First-principles data

Crystal; Space group; Method; Remark; Result
C18H28FeN14O2Se2; P-1; r2SCAN+rVV10; -; "elastic stiffness constant C44 8.7 GPa; elastic stiffness constant C55 10.8 GPa; elastic stiffness constant C66 8.2 GPa; elastic stiffness constant C14 -3.9 GPa; elastic stiffness constant C15 -1.3 GPa; elastic stiffness constant C16 -2.9 GPa"
Cu4Pd8Sr; I4/mmm; r2SCAN meta-GGA; -; "elastic stiffness constant C11 230 GPa; elastic stiffness constant C12 94.4 GPa; elastic stiffness constant C13 105 GPa; elastic stiffness constant C33 211 GPa; elastic stiffness constant C44 43.9 GPa; elastic stiffness constant C66 43.6 GPa"
Pt3RuLa2P4; P-4m2; r2SCAN meta-GGA; -; "elastic stiffness constant C11 223 GPa; elastic stiffness constant C12 112 GPa; elastic stiffness constant C13 119 GPa; elastic stiffness constant C33 246 GPa; elastic stiffness constant C44 82.7 GPa; elastic stiffness constant C66 44.2 GPa"
AgP3Se6; C2; r2SCAN+rVV10 and r2SCAN; -; elastic stiffness constant C46 1.2 GPa
BiGaPt2Ti2; I-42d; r2SCAN meta-GGA; -; "elastic stiffness constant C11 194 GPa; elastic stiffness constant C12 115 GPa; elastic stiffness constant C13 111 GPa; elastic stiffness constant C33 192 GPa; elastic stiffness constant C44 63.0 GPa; elastic stiffness constant C66 62.4 GPa"
ZnY5Te4; I4/m; r2SCAN+rVV10; -; "elastic stiffness constant C11 128 GPa; elastic stiffness constant C12 33.5 GPa; elastic stiffness constant C13 17.0 GPa; elastic stiffness constant C33 166 GPa; elastic stiffness constant C44 24.0 GPa; elastic stiffness constant C66 35.2 GPa"
Al3La4O10; I4/mmm; r2SCAN meta-GGA; -; "elastic stiffness constant C11 320 GPa; elastic stiffness constant C12 132 GPa; elastic stiffness constant C13 132 GPa; elastic stiffness constant C33 323 GPa; elastic stiffness constant C44 117 GPa; elastic stiffness constant C66 151 GPa"
GeSiO4; P3_121; r2SCAN meta-GGA; -; "elastic stiffness constant C11 73.8 GPa; elastic stiffness constant C12 20.8 GPa; elastic stiffness constant C13 22.6 GPa; elastic stiffness constant C33 113 GPa; elastic stiffness constant C44 47.0 GPa; elastic stiffness constant C14 6.7 GPa"
GaMg3Sr2; R-3m; r2SCAN meta-GGA; -; "elastic stiffness constant C11 59.3 GPa; elastic stiffness constant C12 18.5 GPa; elastic stiffness constant C13 15.1 GPa; elastic stiffness constant C33 61.7 GPa; elastic stiffness constant C44 20.7 GPa; elastic stiffness constant C14 4.8 GPa"
AuRb3Te2; R-3c; r2SCAN+rVV10; -; "elastic stiffness constant C11 22.3 GPa; elastic stiffness constant C12 13.2 GPa; elastic stiffness constant C13 10.0 GPa; elastic stiffness constant C33 23.6 GPa; elastic stiffness constant C44 3.0 GPa; elastic stiffness constant C14 -0.5 GPa"
CdCu2SiTeSe3; Cm; r2SCAN meta-GGA; -; "elastic stiffness constant C11 107 GPa; elastic stiffness constant C12 34.2 GPa; elastic stiffness constant C13 51.1 GPa; elastic stiffness constant C22 104 GPa; elastic stiffness constant C23 53.0 GPa; elastic stiffness constant C33 78.8 GPa"
IrSrBaGe; R3m; r2SCAN+rVV10; -; "elastic stiffness constant C11 69.5 GPa; elastic stiffness constant C12 36.3 GPa; elastic stiffness constant C13 6.6 GPa; elastic stiffness constant C33 35.2 GPa; elastic stiffness constant C44 2.4 GPa; elastic stiffness constant C14 1.0 GPa"
BaAu2GeS4; C2221; r2SCAN meta-GGA; -; "elastic stiffness constant C44 8.7 GPa; elastic stiffness constant C55 18.9 GPa; elastic stiffness constant C66 15.2 GPa"
LaZnAl; C2/m; r2SCAN meta-GGA; -; elastic stiffness constant C46 -2.7 GPa
Cu2Sr2S3; C2/m; r2SCAN meta-GGA; -; elastic stiffness constant C46 -1.0 GPa
BeLa2BaO5; P2_1/c; r2SCAN meta-GGA; -; "elastic stiffness constant C44 47.2 GPa; elastic stiffness constant C55 64.1 GPa; elastic stiffness constant C66 70.9 GPa; elastic stiffness constant C15 -1.2 GPa; elastic stiffness constant C25 3.6 GPa; elastic stiffness constant C35 3.8 GPa"
Ni2La3; C2/m; r2SCAN meta-GGA; -; elastic stiffness constant C46 0.5 GPa
Pt6B; Fddd; r2SCAN meta-GGA; -; "elastic stiffness constant C11 382 GPa; elastic stiffness constant C12 210 GPa; elastic stiffness constant C13 215 GPa; elastic stiffness constant C22 305 GPa; elastic stiffness constant C23 233 GPa; elastic stiffness constant C33 258 GPa"
NiNaRbAs2; Cmcm; r2SCAN meta-GGA; -; "elastic stiffness constant C11 51.8 GPa; elastic stiffness constant C12 13.0 GPa; elastic stiffness constant C13 12.9 GPa; elastic stiffness constant C22 53.3 GPa; elastic stiffness constant C23 25.3 GPa; elastic stiffness constant C33 51.4 GPa"
VW4Ir5; P4/mmm; r2SCAN meta-GGA; -; "elastic stiffness constant C11 707 GPa; elastic stiffness constant C12 99.2 GPa; elastic stiffness constant C13 223 GPa; elastic stiffness constant C33 586 GPa; elastic stiffness constant C44 225 GPa; elastic stiffness constant C66 102 GPa"
Ni7Hf3Si4; C2/m; r2SCAN meta-GGA; -; "elastic stiffness constant C44 127 GPa; elastic stiffness constant C55 82.9 GPa; elastic stiffness constant C66 116 GPa; elastic stiffness constant C15 -22.8 GPa; elastic stiffness constant C25 2.3 GPa; elastic stiffness constant C35 8.7 GPa"
Sn2Pd2Ba; C2/m; r2SCAN meta-GGA; elastically unstable; "elastic stiffness constant C11 73.5 GPa; elastic stiffness constant C12 40.4 GPa; elastic stiffness constant C13 44.2 GPa; elastic stiffness constant C22 106 GPa; elastic stiffness constant C23 43.3 GPa; elastic stiffness constant C33 94.0 GPa"
CuNi2Sr; R3m; r2SCAN meta-GGA; -; "elastic stiffness constant C11 183 GPa; elastic stiffness constant C12 62.1 GPa; elastic stiffness constant C13 23.5 GPa; elastic stiffness constant C33 120 GPa; elastic stiffness constant C44 13.7 GPa; elastic stiffness constant C14 6.1 GPa"
FeB-type PtY; -; r2SCAN meta-GGA; -; "elastic stiffness constant C11 129 GPa; elastic stiffness constant C12 97.3 GPa; elastic stiffness constant C13 77.5 GPa; elastic stiffness constant C22 157 GPa; elastic stiffness constant C23 109 GPa; elastic stiffness constant C33 164 GPa"
H6O2ZrF6; C2/c; r2SCAN+rVV10; -; "elastic stiffness constant C44 18.0 GPa; elastic stiffness constant C55 33.5 GPa; elastic stiffness constant C66 19.0 GPa; elastic stiffness constant C15 20.0 GPa; elastic stiffness constant C25 11.9 GPa; elastic stiffness constant C35 -10.9 GPa"
Sc2IrZn; Fm-3m; r2SCAN meta-GGA; -; "elastic stiffness constant C11 175 GPa; elastic stiffness constant C12 104 GPa; elastic stiffness constant C44 63.4 GPa"
InScY2C; P4/mmm; r2SCAN meta-GGA; -; "elastic stiffness constant C11 195 GPa; elastic stiffness constant C12 26.0 GPa; elastic stiffness constant C13 43.1 GPa; elastic stiffness constant C33 187 GPa; elastic stiffness constant C44 77.3 GPa; elastic stiffness constant C66 62.3 GPa"
Zn2Pt4Y3; C2/m; r2SCAN meta-GGA; -; elastic stiffness constant C46 4.6 GPa
In2ZnTeS3; P2/m; r2SCAN+rVV10; -; "elastic stiffness constant C11 88.6 GPa; elastic stiffness constant C12 34.0 GPa; elastic stiffness constant C13 13.9 GPa; elastic stiffness constant C22 96.5 GPa; elastic stiffness constant C23 19.0 GPa; elastic stiffness constant C33 44.4 GPa"
AgCuLa4; P4/mmm; r2SCAN meta-GGA; -; "elastic stiffness constant C11 67.6 GPa; elastic stiffness constant C12 23.8 GPa; elastic stiffness constant C13 27.8 GPa; elastic stiffness constant C33 57.7 GPa; elastic stiffness constant C44 23.5 GPa; elastic stiffness constant C66 16.6 GPa"
Zn2AgY2; C2/m; r2SCAN meta-GGA; -; elastic stiffness constant C46 6.8 GPa
NASICON-type CdZr4P6O24; -; r2SCAN meta-GGA; -; "elastic stiffness constant C11 193 GPa; elastic stiffness constant C12 93.7 GPa; elastic stiffness constant C13 74.5 GPa; elastic stiffness constant C33 128 GPa; elastic stiffness constant C44 45.9 GPa; elastic stiffness constant C14 -7.4 GPa"